{"compound": "tetragonal Sr2Au4ZnAl3", "space_group": "P-4m2", "method": "r2SCAN meta-GGA", "width of hyperbolic range [eV]": 0.00, "mean interband ε2 from 800 to 2500 nm": 42}
{"compound": "tetragonal Fe4CoGa", "space_group": "P4/mmm", "method": "r2SCAN meta-GGA", "width of hyperbolic range [eV]": 0.00, "mean interband ε2 from 800 to 2500 nm": 34}
{"compound": "Ca3Mg3Zn2", "space_group": "P-62m", "method": "r2SCAN meta-GGA", "width of hyperbolic range [eV]": 0.00, "mean interband ε2 from 800 to 2500 nm": 33}
{"compound": "monoclinic AuZn2Ga8", "space_group": "C2/m", "method": "r2SCAN meta-GGA", "width of hyperbolic range [eV]": 0.00, "mean interband ε2 from 800 to 2500 nm": 73}
{"compound": "tetragonal Ba2Mg3AgGe4", "space_group": "P-4m2", "method": "r2SCAN meta-GGA", "width of hyperbolic range [eV]": 0.34, "mean interband ε2 from 800 to 2500 nm": 19}
{"compound": "orthorhombic Sr3Ga3Al8", "space_group": "Immm", "method": "r2SCAN meta-GGA", "width of hyperbolic range [eV]": 0.00, "mean interband ε2 from 800 to 2500 nm": 38}
{"compound": "orthorhombic EuPdTl2", "space_group": "Cmcm", "method": "r2SCAN meta-GGA", "width of hyperbolic range [eV]": 0.00, "mean interband ε2 from 800 to 2500 nm": 39}
{"compound": "orthorhombic tin antimonide (SnSb)", "space_group": "Cmcm", "method": "r2SCAN+rVV10", "width of hyperbolic range [eV]": 0.39, "mean interband ε2 from 800 to 2500 nm": 26}
{"compound": "orthorhombic BaPdBi3", "space_group": "Pmn2_1", "method": "r2SCAN+rVV10", "width of hyperbolic range [eV]": 0.00, "mean interband ε2 from 800 to 2500 nm": 32}
{"compound": "tetragonal Y5Sc4In4", "space_group": "I4/m", "method": "r2SCAN meta-GGA", "width of hyperbolic range [eV]": 0.00, "mean interband ε2 from 800 to 2500 nm": 36}
{"compound": "hexagonal BaZnSn", "space_group": "P6_3/mmc", "method": "r2SCAN meta-GGA", "width of hyperbolic range [eV]": 0.00, "mean interband ε2 from 800 to 2500 nm": 14}
{"compound": "tetragonal Sr2Pd4Ga3Bi", "space_group": "P-4m2", "method": "r2SCAN meta-GGA", "width of hyperbolic range [eV]": 0.00, "mean interband ε2 from 800 to 2500 nm": 44}
{"compound": "tetragonal ScAl2Ge", "space_group": "P4/mmm", "method": "r2SCAN meta-GGA", "width of hyperbolic range [eV]": 0.00, "mean interband ε2 from 800 to 2500 nm": 56}
{"compound": "tetragonal ZrInBi", "space_group": "P4/nmm", "method": "r2SCAN+rVV10", "width of hyperbolic range [eV]": 0.00, "mean interband ε2 from 800 to 2500 nm": 32}
{"compound": "Y3Ni4In4", "space_group": "Immm", "method": "r2SCAN meta-GGA", "width of hyperbolic range [eV]": 0.00, "mean interband ε2 from 800 to 2500 nm": 40}
{"compound": "tetragonal Sr2IrCuC", "space_group": "P4/mmm", "method": "r2SCAN meta-GGA", "width of hyperbolic range [eV]": 0.44, "mean interband ε2 from 800 to 2500 nm": 9.6}
{"compound": "tetragonal Ca2ScPt4Al3", "space_group": "P-4m2", "method": "r2SCAN meta-GGA", "width of hyperbolic range [eV]": 0.00, "mean interband ε2 from 800 to 2500 nm": 43}
{"compound": "orthorhombic SrPdGa3", "space_group": "Cmcm", "method": "r2SCAN meta-GGA", "width of hyperbolic range [eV]": 0.00, "mean interband ε2 from 800 to 2500 nm": 42}
{"compound": "Y4MgIn3", "space_group": "I4/mmm", "method": "r2SCAN meta-GGA", "width of hyperbolic range [eV]": 0.00, "mean interband ε2 from 800 to 2500 nm": 25}
{"compound": "monoclinic BaAuZn", "space_group": "C2/m", "method": "r2SCAN meta-GGA", "width of hyperbolic range [eV]": 0.00, "mean interband ε2 from 800 to 2500 nm": 35}
{"compound": "Ac2MgGa7", "space_group": "P-4m2", "method": "r2SCAN meta-GGA", "width of hyperbolic range [eV]": 0.00, "mean interband ε2 from 800 to 2500 nm": 44}
{"compound": "hexagonal SrAu4Zn6", "space_group": "P-6m2", "method": "r2SCAN meta-GGA", "width of hyperbolic range [eV]": 0.00, "mean interband ε2 from 800 to 2500 nm": 56}
{"compound": "rhombohedral Y2PtAl3", "space_group": "R-3m", "method": "r2SCAN meta-GGA", "width of hyperbolic range [eV]": 0.00, "mean interband ε2 from 800 to 2500 nm": 43}
{"compound": "orthorhombic Rh3PtSn2", "space_group": "Pmc2_1", "method": "r2SCAN meta-GGA", "width of hyperbolic range [eV]": 0.00, "mean interband ε2 from 800 to 2500 nm": 43}